Simulation summary

When NaCdIrH6 (space group F-43m) is calculated with r²SCAN, the cell volume V (Z = 4) is 335.5 Å³ and the volume per atom is 9.320 Å³.

We ran GGA-PBEsol on tetragonal FeCo₄Ga₃ (space group P4/mmm, No. 123) and found that its unit cell volume (Z = 1) is 90.98 Å³.

We ran HSE12s on rhombohedral Cu₃Pt (space group R-3m, No. 166) and found that its cell volume V (hexagonal axes, Z = 3) is 158.1 Å³.

We ran MS-PBEl on monoclinic Ba₂O₂Te (space group C2/m, No. 12) and found that its unit cell volume is 270.7 Å³ and its number of formula units Z is 2.

When rhombohedral Sn₂Te₃ (space group R-3m, No. 166) is calculated with rVV10, the unit cell volume (hexagonal axes, Z = 6) is 1012 Å³.

When MgZn5Se6 (space group R3) is calculated with MACE-MPA-0 (machine-learned potential), the unit-cell volume (hexagonal axes) is 876.3 Å³, the number of atoms in the cell is 36 and the volume per atom is 24.34 Å³.

We ran SCAN on Cd2V2O7 (space group C2/m) and found that its unit cell volume is 307.3 Å³ and its number of formula units Z is 2.

When monoclinic Ce₂CuAgO₂S₂ (space group P2₁/m, No. 11) is calculated with GGA-PBEsol, the cell volume V is 260.2 Å³ and the number of formula units Z is 2.

We ran rVV10 on monoclinic C₆H₉NO₄S (space group P2₁/c, No. 14) and found that its conventional cell volume (Z = 4) is 809.9 Å³.

We ran HSEsol on monoclinic Rh₂GeSiTe₂ (space group P2₁, No. 4) and found that its cell volume V is 226.0 Å³ and its number of formula units Z is 2.

We ran mBEEF on orthorhombic ZnSiAsP (space group I2₁2₁2₁, No. 24) and found that its volume of the unit cell (16 atoms) is 321.9 Å³.

We ran BEEF-vdW on L21 Ni₂VSn and found that its cell volume (16 atoms) is 225.9 Å³.

We ran GGA-PBEsol on rhombohedral YPt₂NiGa₄ (space group R-3m, No. 166) and found that its unit cell volume (hexagonal axes, 24 atoms) is 385.7 Å³.

We ran GGA-PBE on monoclinic PtCu₂Al₂ (space group C2/m, No. 12) and found that its unit cell volume is 136.9 Å³ and its number of atoms in the cell is 10.

When Ca4NiCd (space group F-43m) is calculated with r²SCAN, the cell volume V (Z = 16) is 2818 Å³.

When monoclinic Be₂Sn₂P₃Bi (space group C2, No. 5) is calculated with HSE, the unit-cell volume is 350.5 Å³ and the number of formula units Z is 2.

We ran r²SCAN on h-scandium(III) nitride (space group P6₃/mmc, No. 194) and found that its unit cell volume is 54.00 Å³ and its number of formula units Z is 2.

We ran DFT-LDA on orthorhombic strontium magnesium tetrafluoride (SrMgF₄) (space group Pmn2₁, No. 31) and found that its unit cell volume (Z = 2) is 141.7 Å³.

When orthorhombic lutetium sesquisulfide (Lu₂S₃) (space group Fddd, No. 70) is calculated with r²SCAN, the unit cell volume is 1929 Å³ and the number of atoms in the cell is 80.

We ran GGA-PBEsol on CsCl-type TaMo and found that its cell volume (Z = 1) is 32.66 Å³.

When cubic ZrRuFeSn (space group F-43m, No. 216) is calculated with MACE-MPA-0 (machine-learned potential), the unit cell volume is 259.7 Å³ and the number of formula units Z is 4.

We ran DFT-LDA on cubic Ca₃PBr₃ (space group Pm-3m, No. 221) and found that its unit cell volume is 187.4 Å³ and its number of formula units Z is 1.

When fluorite TiO2 (space group Fm-3m) is calculated with GGA-PBEsol, the conventional cell volume is 108.7 Å³ and the number of formula units Z is 4.

We ran SevenNet-l3i5 (machine-learned potential) on tetragonal Ti₂Fe₄SnC (space group P4/mmm, No. 123) (remark: doubtful: it relaxed to a cell whose proportions differ from the given one's by over 8%) and found that its cell volume V (8 atoms) is 96.76 Å³.

When trigonal MgCuAs (space group P3m1, No. 156) is calculated with r2SCAN+D3(BJ), the unit-cell volume (Z = 2) is 107.7 Å³ and the volume per atom is 17.95 Å³.

We ran PET-MAD-S 1.6 (machine-learned potential) on cubic LiLaHfTiO₆ (space group F-43m, No. 216) and found that its volume of the conventional unit cell is 500.1 Å³ and its number of atoms in the cell is 40.

When monoclinic NaTlGa₂Te₃ (space group C2/m, No. 12) is calculated with r2SCAN+rVV10, the unit cell volume (28 atoms) is 869.7 Å³ and the volume per atom is 31.06 Å³.

When WC-type tantalum monoarsenide is calculated with r2SCAN+rVV10, the unit cell volume (Z = 1) is 34.40 Å³.

We ran GGA-PBEsol on trigonal HgPbSe (space group P3m1, No. 156) and found that its volume of the unit cell (Z = 1) is 84.97 Å³.

When hexagonal Mn₂Co₂SiGe (space group P-6m2, No. 187) is calculated with GGA-PBEsol, the unit-cell volume (6 atoms) is 67.74 Å³ and the volume per atom is 11.29 Å³.

When cubic Mn₆InGaC₂ (space group Fm-3m, No. 225) is calculated with HISS, the volume of the conventional unit cell (40 atoms) is 597.8 Å³.

When monoclinic Ta₂Nb₂Pt (space group Cm, No. 8) is calculated with r²SCAN, the unit-cell volume (10 atoms) is 172.5 Å³ and the volume per atom is 17.25 Å³.